- CaMn3(P2O7)2 [P2_1/c]: r²SCAN (remark: the magnetic order is undecided) total spin moment 5.00 μB per formula unit
- AgS4 [C2]: PBE total spin moment 0.00 μB per formula unit